{"formula": "perovskite KZnF3", "sg": "Pm-3m", "case": "element: F, temperature: 800, vacancies: 2", "xc": "PET-MAD corrected by r2SCAN, by classical dynamics", "log10 of the F tracer diffusion coefficient (or its upper bound) at 800 K with 2% F vacancies, from MD with a DFT-corrected potential [cm²/s]": -6.75, "log₁₀ σ_F (ionic, 800 K, 2% of F sites vacant, MD with DFT-corrected potential, value or upper limit) [S/cm]": -1.56, "activation energy of fluorine self-diffusion with 2% vacancies on the fluorine sublattice from molecular dynamics with a DFT-corrected interatomic potential [eV]": 0.44}